DFT results

Within HSE06+SOC, AgZn2GaTe4 (space group No. 121) is found to have a ratio of a-axis electrical conductivity to relaxation time at 900 K without doping of 0.00034 ×10¹⁸ per Ω m s and an undoped electrical conductivity over relaxation time along the c axis at 900 K of 0.00034 ×10¹⁸ per Ω m s.
SnSiS3 (space group No. 14) was studied in r²SCAN+rVV10, where its specific heat c_v at 298 K equals 0.445 J/g·K.
Within r²SCAN, pyrochlore Gd2Ir2O7 is found to have a zz component of the Gd electric-field-gradient tensor in its principal axis system of -23.3 ×10²¹ V/m², a η of the EFG at Gd of 0.00, a Gd quadrupolar coupling constant C_Q (absolute value) of 715 MHz and a highest Gd NQR frequency of 358 MHz.
Within r²SCAN, monoclinic Bi4Ti3O12 is found to have a Frohlich constant for electrons of 3.35, a stabilisation energy of the electron polaron of 203 meV and an average LO phonon energy of 59 meV.
Within HSE06, the (01-12) surface of SrHf(BO3)2 (space group R-3) (ending in O over B, O, O and SrHf, from the bulk band edges) is found to have a surface ionisation energy of 8.5 eV.
Within r²SCAN, VRuAs (space group No. 216) is found to have an energy above hull (E_hull) of 0.0 meV per atom, an atomisation energy per atom of 5.08 eV atom⁻¹ and a density of 7.93 g/cm3.
RuMo2Se4 (space group No. 2) was studied in r²SCAN+rVV10, where its density equals 6.81 g/cm3, its energy above the lowest-energy combination of other phases equals -14 meV per atom and its atomisation energy per atom equals 4.87 eV atom⁻¹.
MnRuBe4 (space group F-43m) was studied in r²SCAN, where its plasma frequency ω_p equals 3.81 eV, its r.m.s. Fermi speed equals 4.53 ×10⁵ m/s, its resistivity–mean free path product (ρλ) equals 17.6 ×10⁻¹⁶ Ω m² and its degree of transport spin polarisation equals 87 %.
AgBCl4 (space group No. 112) was studied in r²SCAN+rVV10, where its heat of formation equals -0.9 eV atom⁻¹.
Ba3Au3Zn (space group C2/m) was studied in r²SCAN, where its average Ba Bader charge equals 1.22 e, its average Au Bader charge equals -1.19 e and its average Zn Bader charge equals -0.09 e.
LaZnFeTiO6 (space group Pc) was studied in HSE06, where its max abs(m) in Fe atomic spheres equals 3.86 Bohr magnetons and its max abs(m) in O atomic spheres equals 0.17 Bohr magnetons.
Within vdW-DF3-opt2, a two-dimensional crystal of HfNb2Se6 is found to have a mean density of states in a window of roughly ±0.4 eV centred on E_F of 0.527 states/eV per atom.